Computed values

NH4NaLi2(SO4)2 (C2, monoclinic) by r²SCAN → theoretical electronic band gap 5.96 eV